According to r²SCAN, wolframite InTaO4 in P2/c (at 600 K) has an a-axis lattice thermal conductivity of 6.1 W/(m·K), a LTC along the b-axis of 4.6 W/(m·K) and a lattice thermal conductivity κl in the c direction of 7.5 W/(m·K).
According to r²SCAN+rVV10 with HSE06 band edges, F on Se's site in AsSe2 in C2 (site 4c at 0.17 0.79 0.85, in the growth that favours it most) (remark: further charges may be stable) has a ΔHf (EF = E_VBM + Eg/2) of 1.10 eV.
At the r²SCAN+rVV10 with HSE06 band edges level, Mg on Cu's site in stannite Cu2CdSiTe4 in I-42m (in the growth that favours it most) shows a ΔHf (EF = E_VBM + Eg/2) of 0.81 eV.
According to r²SCAN, Heusler Ni2NbAl has an electron occupation of the 3d subshell per nickel atom of 8.8, a mean energy of the filled nickel 3d states measured from the Fermi level of -2.30 eV, an electron occupation of the 4d subshell per niobium atom of 4.4, a mean energy of the filled niobium 4d states measured from the Fermi level of -3.16 eV, an electron occupation of the 3p subshell per aluminum atom of 2.5 and a mean energy of the filled aluminum 3p states measured from the Fermi level of -3.66 eV.
According to HSE, the (010) surface of Sc4NS in C2/m (8.4 Å film) has an electron work function of 3.1 eV.
At the r²SCAN level, Hg3TeS2 in No. 5 shows a volume of 28 Å3/atom.
According to GGA-PBEsol, Na3La3S3Te2Se in No. 8 has a formation enthalpy of -1.7 eV atom⁻¹.
According to HSE, a Mg_Al center in Sr3Al3Ge2SbO14 in No. 150 has a trap level Et − Ev (-1/0) of 1.12 eV and a trap depth Ec − Et (-1/0) of 4.35 eV.